Simulation summary

Formula	Space group	System	Method	Remark	Result
NaAl(CO3)(OH)2	Imma	holes	HSE06 + SOC	The holes are so heavy that they may hop rather than move in bands, which the calculation assumes	Seebeck coefficient at 300 K (doping 1e+18 per cm³) 761 μV/K; Seebeck coefficient at 300 K (doping 1e+19 per cm³) 563 μV/K; Seebeck coefficient at 300 K (doping 1e+20 per cm³) 365 μV/K; Seebeck coefficient at 300 K (doping 1e+21 per cm³) 170 μV/K
Co₃Cr₄LaO₁₂	Im3̄	at 300 kelvin	r2SCAN+U	-	lattice thermal conductivity 14 W/(m K); isotopically pure lattice thermal conductivity 14 W/(m K); lattice thermal conductivity in 100 nm grains 7.6 W/(m K); lattice thermal diffusivity 4.4 mm²/s; isochoric heat capacity 3.08 MJ/(m³ K); heat capacity weighted anharmonic linewidth percent of frequency 0.98
In3AsP2	Cc	-	Boltzmann equation in r2SCAN+rVV10	-	ratio of the lattice thermal conductivity in r2SCAN with dispersion forces at 300 K in the best direction to that in the worst 1.13; lattice thermal conductivity in r2SCAN with dispersion forces at 300 K in the worst direction 29.74 W/(m K); mean width of the phonons, as a share of their frequency, in r2SCAN with dispersion forces at 300 K 0.7 %; mean lattice thermal conductivity at 300 K by the Boltzmann equation in r2SCAN 31.44 W/(m K)
NiTi₂	I4/mmm	under biaxial strain of +2.4% in the (001) plane	PET-OMAD-S (machine-learned potential)	-	energy relative to the unstrained cell 8.638 meV/atom; mean in-plane stress, positive in tension 4.340 GPa
GeSi₂Sn	I4̄2d	-	HSE06 hybrid DFT	-	electronic permittivity 13.4; refractive index 3.66; birefringence 0.016; reflectance below the gap 0.326; electronic polarisability 18.5 Å³ per formula unit
GaIn₂P₃	P3m1	under biaxial strain of -0.75% in the (0001) plane	DD-RSH-CAM	-	calculated smallest direct gap 1.321 eV
Ba3SrY2Sb2O12	R3	-	r2SCAN meta-GGA	-	nearest neighbours (Sb–O) 1.99 Å; nearest neighbours (Y–O) 2.22 Å; nearest neighbours (Sr–O) 2.66 Å; nearest neighbours (Ba–O) 2.76 Å
CoHfTa	Fmmm	-	r2SCAN meta-GGA	-	elastic constant (C11) 297 GPa; elastic constant (C12) 116 GPa; elastic constant (C13) 113 GPa; elastic constant (C22) 291 GPa; elastic constant (C23) 188 GPa; elastic constant (C33) 259 GPa